DFT results

1. Ga3Ni8Ti (P2/m, monoclinic): r2SCAN, harmonic upper edge divided by lower edge of the lowest-frequency gap in the r2SCAN phonon spectrum (set to 1 without a gap) 1, zero-point energy E_ZP from r2SCAN phonons 36.2 meV per atom, S_vib(298 K, r2SCAN) 344 J/(mol K), volumetric lattice heat capacity C_V/V at 298 K from r2SCAN harmonic phonons 3.34 MJ/(m³·K)
2. Pt2B (Pnnm, orthorhombic): r2SCAN, harmonic upper edge divided by lower edge of the lowest-frequency gap in the r2SCAN phonon spectrum (set to 1 without a gap) 1.75, zero-point energy E_ZP from r2SCAN phonons 44.3 meV per atom, S_vib(298 K, r2SCAN) 97.2 J/(mol K)
3. Sn3Rh5 (Pbam, orthorhombic): r2SCAN, harmonic upper edge divided by lower edge of the lowest-frequency gap in the r2SCAN phonon spectrum (set to 1 without a gap) 1, zero-point energy E_ZP from r2SCAN phonons 26.2 meV per atom, S_vib(298 K, r2SCAN) 296.8 J/(mol K)
4. V8WGe (P2/m): r2SCAN, harmonic upper edge divided by lower edge of the lowest-frequency gap in the r2SCAN phonon spectrum (set to 1 without a gap) 1, zero-point energy E_ZP from r2SCAN phonons 38.7 meV per atom, S_vib(298 K, r2SCAN) 276 J/(mol K)
5. Ba2Sb2O7 (Imma): r2SCAN, harmonic upper edge divided by lower edge of the lowest-frequency gap in the r2SCAN phonon spectrum (set to 1 without a gap) 1, zero-point energy E_ZP from r2SCAN phonons 60.3 meV per atom, S_vib(298 K, r2SCAN) 244 J/(mol K)
6. Tm3O4F (R-3m, rhombohedral): r2SCAN, harmonic upper edge divided by lower edge of the lowest-frequency gap in the r2SCAN phonon spectrum (set to 1 without a gap) 1, zero-point energy E_ZP from r2SCAN phonons 57.1 meV per atom, S_vib(298 K, r2SCAN) 184.0 J/(mol K)
7. LiInSi2O6 (C2/c): r2SCAN+rVV10, harmonic upper edge divided by lower edge of the lowest-frequency gap in the r2SCAN phonon spectrum (set to 1 without a gap) 1.03, zero-point energy E_ZP from r2SCAN phonons 89.2 meV per atom, S_vib(298 K, r2SCAN) 151 J/(mol K)
8. Al2B5 (C2/m, monoclinic): r2SCAN, harmonic upper edge divided by lower edge of the lowest-frequency gap in the r2SCAN phonon spectrum (set to 1 without a gap) 1, zero-point energy E_ZP from r2SCAN phonons 100.5 meV per atom, S_vib(298 K, r2SCAN) 74.2 J/(mol K)
9. LaGeBi (Cmcm, orthorhombic): r2SCAN, harmonic upper edge divided by lower edge of the lowest-frequency gap in the r2SCAN phonon spectrum (set to 1 without a gap) 1.21, zero-point energy E_ZP from r2SCAN phonons 19.2 meV per atom, S_vib(298 K, r2SCAN) 132.6 J/(mol K)
10. NaCl-type BiSc: r2SCAN, harmonic upper edge divided by lower edge of the lowest-frequency gap in the r2SCAN phonon spectrum (set to 1 without a gap) 1.44, zero-point energy E_ZP from r2SCAN phonons 23.8 meV per atom, S_vib(298 K, r2SCAN) 81.0 J/(mol K)
11. TiMgO2 (P63/mmc, hexagonal): r2SCAN, harmonic upper edge divided by lower edge of the lowest-frequency gap in the r2SCAN phonon spectrum (set to 1 without a gap) 1, zero-point energy E_ZP from r2SCAN phonons 75.6 meV per atom, S_vib(298 K, r2SCAN) 52.4 J/(mol K)
12. CdPd2Sr2 (Immm, orthorhombic): r2SCAN, harmonic upper edge divided by lower edge of the lowest-frequency gap in the r2SCAN phonon spectrum (set to 1 without a gap) 1, zero-point energy E_ZP from r2SCAN phonons 17.9 meV per atom, S_vib(298 K, r2SCAN) 229.0 J/(mol K)
13. AlGa3Zr3 (C2/m, monoclinic): r2SCAN, harmonic upper edge divided by lower edge of the lowest-frequency gap in the r2SCAN phonon spectrum (set to 1 without a gap) 1.1, zero-point energy E_ZP from r2SCAN phonons 34.4 meV per atom, S_vib(298 K, r2SCAN) 214.9 J/(mol K)
14. Ni2Si (Pnma, orthorhombic): r2SCAN, harmonic upper edge divided by lower edge of the lowest-frequency gap in the r2SCAN phonon spectrum (set to 1 without a gap) 1.19, zero-point energy E_ZP from r2SCAN phonons 44.8 meV per atom, S_vib(298 K, r2SCAN) 75.6 J/(mol K), volumetric lattice heat capacity C_V/V at 298 K from r2SCAN harmonic phonons 3.43 MJ/(m³·K)
15. SnLa3LiTe3 (P21/m, monoclinic), element: Li: r2SCAN, harmonic upper edge divided by lower edge of the lowest-frequency gap in the r2SCAN phonon spectrum (set to 1 without a gap) 1, zero-point energy E_ZP from r2SCAN phonons 18.4 meV per atom, S_vib(298 K, r2SCAN) 363.2 J/(mol K), Li phonon band center from r2SCAN 128 1/cm, mean force constant of Li (r2SCAN) 7 N/m, r2SCAN rms vibrational amplitude of Li per Cartesian direction at 0 K 0.1422 angstrom
16. Hf5Si3 (P63/mcm, hexagonal): r2SCAN, harmonic upper edge divided by lower edge of the lowest-frequency gap in the r2SCAN phonon spectrum (set to 1 without a gap) 1.07, zero-point energy E_ZP from r2SCAN phonons 36.1 meV per atom, S_vib(298 K, r2SCAN) 251.2 J/(mol K)
17. CrB3 (R-3m, rhombohedral), element: Cr: r2SCAN, harmonic upper edge divided by lower edge of the lowest-frequency gap in the r2SCAN phonon spectrum (set to 1 without a gap) 1, zero-point energy E_ZP from r2SCAN phonons 106.8 meV per atom, S_vib(298 K, r2SCAN) 35.6 J/(mol K), Cr phonon band center from r2SCAN 310 1/cm, mean force constant of Cr (r2SCAN) 323 N/m, r2SCAN rms vibrational amplitude of Cr per Cartesian direction at 0 K 0.0338 angstrom
18. MnLaSbO6 (P312, trigonal): harmonic phonons (r2SCAN, with PBEsol+U's Born charges) upper edge divided by lower edge of the lowest-frequency gap in the r2SCAN phonon spectrum (set to 1 without a gap) 1.03, zero-point energy E_ZP from r2SCAN phonons 70.3 meV per atom, S_vib(298 K, r2SCAN) 167.4 J/(mol K), r2SCAN harmonic phonon heat capacity at 298 K 166.5 J/(mol K)
19. InAgSeS (I212121, orthorhombic): r2SCAN+rVV10, harmonic upper edge divided by lower edge of the lowest-frequency gap in the r2SCAN phonon spectrum (set to 1 without a gap) 1.18, zero-point energy E_ZP from r2SCAN phonons 27.5 meV per atom, S_vib(298 K, r2SCAN) 165.2 J/(mol K)
20. Ti9Pt2N8 (R-3m, rhombohedral): r2SCAN, harmonic upper edge divided by lower edge of the lowest-frequency gap in the r2SCAN phonon spectrum (set to 1 without a gap) 1.44, zero-point energy E_ZP from r2SCAN phonons 66.9 meV per atom, S_vib(298 K, r2SCAN) 361 J/(mol K)
21. CsCl-type AlPd, element: Pd: r2SCAN, harmonic upper edge divided by lower edge of the lowest-frequency gap in the r2SCAN phonon spectrum (set to 1 without a gap) 1.43, zero-point energy E_ZP from r2SCAN phonons 33.9 meV per atom, S_vib(298 K, r2SCAN) 65.2 J/(mol K), Pd phonon band center from r2SCAN 106 1/cm, mean force constant of Pd (r2SCAN) 83 N/m, r2SCAN rms vibrational amplitude of Pd per Cartesian direction at 0 K 0.041 angstrom
22. Pb (P63/mmc, hexagonal): r2SCAN, harmonic upper edge divided by lower edge of the lowest-frequency gap in the r2SCAN phonon spectrum (set to 1 without a gap) 1, zero-point energy E_ZP from r2SCAN phonons 7.8 meV per atom, S_vib(298 K, r2SCAN) 66.2 J/(mol K) [experiment: Pb (Fm-3m): standard entropy 15.514 cal/(mol K) (298.16 K)]
23. Ru2Tl2O7 pyrochlore: r2SCAN, harmonic upper edge divided by lower edge of the lowest-frequency gap in the r2SCAN phonon spectrum (set to 1 without a gap) 1.09, zero-point energy E_ZP from r2SCAN phonons 56.7 meV per atom, S_vib(298 K, r2SCAN) 265 J/(mol K)
24. Hf2WSi2 (P4/mbm), element: Hf: r2SCAN, harmonic upper edge divided by lower edge of the lowest-frequency gap in the r2SCAN phonon spectrum (set to 1 without a gap) 1.89, zero-point energy E_ZP from r2SCAN phonons 42.3 meV per atom, S_vib(298 K, r2SCAN) 142.0 J/(mol K), Hf phonon band center from r2SCAN 133 1/cm, mean force constant of Hf (r2SCAN) 215 N/m, r2SCAN rms vibrational amplitude of Hf per Cartesian direction at 0 K 0.0282 angstrom
25. Cu2Ba3Li5 (P4/mbm, tetragonal): r2SCAN, harmonic upper edge divided by lower edge of the lowest-frequency gap in the r2SCAN phonon spectrum (set to 1 without a gap) 1.45, zero-point energy E_ZP from r2SCAN phonons 28.5 meV per atom, S_vib(298 K, r2SCAN) 398 J/(mol K)
26. ScSnO2 (R-3m): r2SCAN, harmonic upper edge divided by lower edge of the lowest-frequency gap in the r2SCAN phonon spectrum (set to 1 without a gap) 1.09, zero-point energy E_ZP from r2SCAN phonons 53.0 meV per atom, S_vib(298 K, r2SCAN) 96.8 J/(mol K)
27. InCu2BS4 (I-42m, tetragonal): r2SCAN, harmonic upper edge divided by lower edge of the lowest-frequency gap in the r2SCAN phonon spectrum (set to 1 without a gap) 1.39, zero-point energy E_ZP from r2SCAN phonons 48.6 meV per atom, S_vib(298 K, r2SCAN) 216.0 J/(mol K)
28. Ga4HgSb4Te (R3m, rhombohedral): r2SCAN, harmonic upper edge divided by lower edge of the lowest-frequency gap in the r2SCAN phonon spectrum (set to 1 without a gap) 1.12, zero-point energy E_ZP from r2SCAN phonons 24.6 meV per atom, S_vib(298 K, r2SCAN) 416 J/(mol K)
29. CsBaBi2Nb3O12 (R32): r2SCAN, harmonic upper edge divided by lower edge of the lowest-frequency gap in the r2SCAN phonon spectrum (set to 1 without a gap) 1.04, zero-point energy E_ZP from r2SCAN phonons 58.9 meV per atom, S_vib(298 K, r2SCAN) 477 J/(mol K)
30. Bi4TiBa4 (P42/nmc, tetragonal): r2SCAN+rVV10, harmonic upper edge divided by lower edge of the lowest-frequency gap in the r2SCAN phonon spectrum (set to 1 without a gap) 2, zero-point energy E_ZP from r2SCAN phonons 16.1 meV per atom, S_vib(298 K, r2SCAN) 460.8 J/(mol K)
31. NaSb (P21/c, monoclinic): r2SCAN, harmonic upper edge divided by lower edge of the lowest-frequency gap in the r2SCAN phonon spectrum (set to 1 without a gap) 1, zero-point energy E_ZP from r2SCAN phonons 20.5 meV per atom, S_vib(298 K, r2SCAN) 87.6 J/(mol K) [experiment: standard entropy 99.8 J/(mol K) (298 K)]
32. BiCu16B15Se32 (I-4): r2SCAN, harmonic upper edge divided by lower edge of the lowest-frequency gap in the r2SCAN phonon spectrum (set to 1 without a gap) 1.03, zero-point energy E_ZP from r2SCAN phonons 45.4 meV per atom, S_vib(298 K, r2SCAN) 1850 J/(mol K)